Simulation summary

La(CO3)F in P-62m was studied in r²SCAN, where its static ε_r equals 13. Within r²SCAN, monoclinic B4TeO8 in C2/c, no. 15 is found to have a static ε_r of 17. Within r²SCAN and r²SCAN+rVV10, tetragonal DyAgTe2 in P-42_1m, no. 113 is found to have a static ε_r of 18. K2W2O7 in P21/c was studied in r²SCAN, where its static ε_r equals 17. Within GGA-PBEsol, rhombohedral Mg2Cd4ZnS7 in R3m, no. 160 is found to have a static ε_r of 9. tetragonal K2TeO4 in I4/mmm, no. 139 was studied in GGA-PBEsol, where its static ε_r equals 13. Within r²SCAN+D3(BJ)-ATM, SrTiN2 in I-42d is found to have a static ε_r of 17. triclinic Gd2Si2O7 in P-1, no. 2 was studied in r²SCAN and HSE06, where its static ε_r equals 13. Within r²SCAN and r²SCAN+rVV10, monoclinic MgZn2Te3 in Cc, no. 9 is found to have a static ε_r of 9. CsRbSiH6 in F-43m was studied in GGA-PBEsol, where its static ε_r equals 6. orthorhombic Ca2Cu3O5 in Cmmm, no. 65 was studied in r²SCAN and HSE06, where its static ε_r equals 12. orthorhombic BaP10 in Cmc2_1, no. 36 was studied in r²SCAN, where its static ε_r equals 13. Within r²SCAN, orthorhombic K2AgF3 in Immm, no. 71 is found to have a static ε_r of 8. GaCl2 in Pnna was studied in r²SCAN and r²SCAN+rVV10, where its static ε_r equals 18. Within r²SCAN and r²SCAN+rVV10, monoclinic MgGaAlTe2Se2 in C2, no. 5 is found to have a static ε_r of 9. Within r²SCAN and r²SCAN+rVV10, Mg3Hg2Se5 in I-4m2 is found to have a static ε_r of 12.